DFT results

| formula | symmetry | system | theory | result | experiment |
|---|---|---|---|---|---|
| A15 Cr₃Ge | - | spin-paired calculation | r2SCAN | density 8.08 g/cm³; cohesive energy 3.50 eV/atom; states at Fermi level 0.72 per eV per atom | Cr3Ge (cubic, Pm-3n): density = 7.68 g/cm³ (theoretical) |
| Au₃Ga₂Mg | P3̄m1, No. 164 | - | PBE | density 11.69 g/cm³; energy above competing phases 77 meV/atom; cohesive energy 2.94 eV/atom; states at Fermi level 0.28 per eV per atom | - |
| HfOs | Pm3̄m, No. 221 | - | PBE | density 17.66 g/cm³; cohesive energy 8.07 eV/atom; states at Fermi level 0.15 per eV per atom | - |
| O₃SbTl | Fd3̄m, No. 227 | - | r2SCAN | density 8.32 g/cm³; energy above competing phases 74 meV/atom; cohesive energy 3.95 eV/atom | - |
| Al₃Ni₂Th | P6/mmm, No. 191 | - | r2SCAN | density 7.28 g/cm³; energy above competing phases -39 meV/atom; cohesive energy 5.00 eV/atom; states at Fermi level 0.41 per eV per atom | - |
| AcKO₆Sn₂ | R32, No. 155 | - | r2SCAN | density 7.34 g/cm³; energy above competing phases -2 meV/atom; cohesive energy 5.15 eV/atom | - |
| Al₂Pt₆Si | P6̄2m, No. 189 | - | r2SCAN | density 15.60 g/cm³; cohesive energy 5.86 eV/atom; states at Fermi level 0.39 per eV per atom | - |
| CuNiBr4 | Pc | - | r²SCAN+U+rVV10 | density 5.12 g/cm³ | - |
| MnSiO3 | R-3 | - | r²SCAN+U | density 4.57 g/cm³ | MnSiO3 (P-1): density = 3.72 g/cm³ (298 K) |